Computed values

Calculations on TiRh4Zn2Ga (space group P4/mmm) with r2SCAN+D3(BJ) yield a volume of the unit cell (8 atoms) of 106.8 Å³. With CHGNet 0.3.0 (machine-learned potential), we obtain for Fe$_{2}$O$_{6}$SrZr (space group Pmn2$_{1}$) (remark: not the ground state) a unit cell volume of 238.4 Å³, a number of atoms in the cell of 20 and a volume per atom of 11.92 Å³. With PET-OMat-S (machine-learned potential), we obtain for AlCuNi (space group I4mm) a unit cell volume (6 atoms) of 72.33 Å³ and a volume per atom of 12.05 Å³. Calculations on Al$_{8}$Ga$_{3}$ (space group C2/m) with r²SCAN yield a cell volume of 356.4 Å³ and a number of atoms in the cell of 22. With r²SCAN, we obtain for Mg2Rh3Si (space group P4132) a cell volume V of 365.3 Å³, a number of atoms in the cell of 24 and a volume per atom of 15.22 Å³. Calculations on FeO$_{6}$ScTi$_{2}$ (space group R3) with GGA-PBEsol yield a conventional cell volume (hexagonal axes, Z = 3) of 314.5 Å³. Calculations on Ba7Ag(BO3)6 (space group P-1) with r²SCAN yield a volume of the conventional unit cell (32 atoms) of 480.0 Å³. Calculations on boron arsenide (space group P4$_{2}$/mnm) with GGA-PBEsol yield a conventional cell volume (8 atoms) of 115.3 Å³. With GGA-PBEsol, we obtain for BCGa$_{2}$Zr$_{8}$ (space group P422) a unit cell volume (Z = 1) of 210.2 Å³. Calculations on CdSb$_{2}$ (space group I4$_{1}$22) with GGA-PBEsol yield a unit cell volume (12 atoms) of 367.3 Å³. With GGA-PBEsol, we obtain for ordered In$_{0.75}$Al$_{0.25}$N (space group Pmm2) a volume of the conventional unit cell of 112.6 Å³ and a number of atoms in the cell of 8. With HSE, we obtain for Ag$_{4}$Nb$_{3}$O$_{12}$Ta (space group Im$\bar{3}$m) a unit cell volume of 493.8 Å³ and a number of formula units Z of 2. Calculations on CuIn (space group Pm$\bar{3}$m) with GGA-PBE yield a unit cell volume of 35.41 Å³ and a number of formula units Z of 1. Calculations on Ag$_{2}$BaTe$_{2}$ (space group P$\bar{3}$m1) with r2SCAN+rVV10 yield a conventional cell volume (5 atoms) of 153.8 Å³. With r²SCAN, we obtain for NbFe2Rh3 (space group P-4m2) a volume of the conventional unit cell (24 atoms) of 328.8 Å³ and a volume per atom of 13.70 Å³. With LDA, we obtain for ruthenium tetroxide (space group C2/c) a volume of the unit cell of 264.8 Å³ and a number of atoms in the cell of 20. Calculations on In$_{2}$Li$_{2}$Se$_{6}$Si (space group Cc) with r²SCAN yield a cell volume V (44 atoms) of 1139 Å³. With HSE, we obtain for Co$_{2}$MnZn (space group Fm$\bar{3}$m) (remark: doubtful) a unit-cell volume (Z = 4) of 217.7 Å³. Calculations on Bi$_{2}$HgMg$_{2}$Na$_{6}$O$_{12}$Sr (space group P2) with r²SCAN yield a cell volume of 308.9 Å³ and a number of atoms in the cell of 24. Calculations on NiFe (space group Pm-3m) with GGA-PBE yield a volume of the conventional unit cell (2 atoms) of 23.34 Å³. With GGA-PBE, we obtain for Zr2Fe2NiSi4 (space group Cmce) a volume of the unit cell of 495.0 Å³, a number of atoms in the cell of 36 and a volume per atom of 13.75 Å³. Calculations on AuGaP$_{2}$Se$_{6}$ (space group P$\bar{3}$1c) with HSE06+D3 yield a volume of the conventional unit cell (Z = 2) of 475.5 Å³ and a volume per atom of 23.78 Å³. With r2SCAN+U, we obtain for IrNi$_{2}$O$_{5}$ (space group Pnna) a unit cell volume (32 atoms) of 320.6 Å³ and a volume per atom of 10.02 Å³. With r²SCAN, we obtain for Mo3Ru3AgAl (space group Pmm2) a unit cell volume (8 atoms) of 119.1 Å³. With HISS, we obtain for F$_{6}$NbV (space group I4/mmm) a unit cell volume of 264.9 Å³, a number of formula units Z of 2 and a volume per atom of 16.56 Å³. With r2SCAN+D3(BJ), we obtain for RbLiGeF6 (space group P312) a unit cell volume (Z = 1) of 136.5 Å³. Calculations on CdMg$_{2}$O$_{3}$ (space group P2$_{1}$/m) with r²SCAN yield a volume of the conventional unit cell of 127.3 Å³ and a number of atoms in the cell of 12. With r²SCAN, we obtain for B$_{2}$CrW (space group Amm2) a cell volume (8 atoms) of 76.24 Å³. With MACE-MPA-0 (machine-learned potential), we obtain for InBi (space group F-43m) a unit cell volume of 313.6 Å³, a number of formula units Z of 4 and a volume per atom of 39.20 Å³. With GGA-PBEsol, we obtain for Ca$_{4}$S$_{6}$ScY (space group C2/m) a unit cell volume of 498.3 Å³ and a number of formula units Z of 2. Calculations on Ge$_{3}$Sn (space group P$\bar{4}$m2) with GGA-PBEsol yield a unit-cell volume of 102.7 Å³ and a number of formula units Z of 1. Calculations on Rh3Co (space group Pm-3m) with OFR2 yield a unit cell volume of 51.88 Å³ and a number of formula units Z of 1.